rhombohedral MnFe₂Co intermetallic (space group R3̄m, #166)
functional: DFT-HSE06
volume of the conventional unit cell (hexagonal axes): 160.4 Å³
number of atoms in the cell: 12

CsI (space group Fm-3m)
functional: DFT-PBE
volume of the conventional unit cell: 485.7 Å³
number of atoms in the cell: 8

trigonal ZnGeF₆ (space group P3̄1c, #163)
functional: DFT-r2SCAN
volume of the conventional unit cell: 183.5 Å³
number of atoms in the cell: 16
volume per atom: 11.47 Å³

tetragonal platinum palladium nickel germanide PtPd₂NiGe₂ (space group P4̄m2, #115)
functional: SevenNet-l3i5 (machine-learned potential)
volume of the conventional unit cell (6 atoms): 90.45 Å³
volume per atom: 15.07 Å³

tetragonal PdAgSn₄ intermetallic (space group P4/mmm, #123)
functional: DFT-r2SCAN
volume of the conventional unit cell (Z = 1): 144.4 Å³

Na2InScS4 (space group P-3m1)
functional: DFT-PBEsol
volume of the conventional unit cell (Z = 1): 163.3 Å³
volume per atom: 20.41 Å³

tetragonal lead zinc sulfide PbZn₃S₄ (space group I4̄2m, #121)
functional: DFT-PBEsol
volume of the conventional unit cell (16 atoms): 357.3 Å³
volume per atom: 22.33 Å³

cubic titanium manganese rhodium silicide TiMnRhSi (space group F4̄3m, #216)
functional: MACE-MPA-0 (machine-learned potential)
volume of the conventional unit cell: 204.1 Å³
number of formula units Z: 4
volume per atom: 12.76 Å³

cubic SiO₂ (space group Fd3̄m, #227)
functional: PBEsol+SOC
volume of the conventional unit cell (Z = 8): 411.3 Å³
volume per atom: 17.14 Å³

Ta2Nb2CN3 (space group P3m1)
functional: DFT-PBE
volume of the conventional unit cell (Z = 1): 86.67 Å³

TiW3 (space group Cmmm)
functional: PET-OMAD-S (machine-learned potential)
volume of the conventional unit cell: 125.5 Å³
number of atoms in the cell: 8

monoclinic NpCl₂F (space group Cm, #8)
functional: r2SCAN+rVV10
volume of the conventional unit cell (32 atoms): 741.1 Å³